| compound | space group | system | theory | result |
|---|---|---|---|---|
| Ni2PtO4 | Cmmm | - | r²SCAN+U | bulk modulus B0 141 GPa |
| Hf4S5Te3 | Pm | uniaxial strain ∥ [100]: +1.6% | r²SCAN+D3(BJ) | calculated VBM–CBM gap 0.00 eV |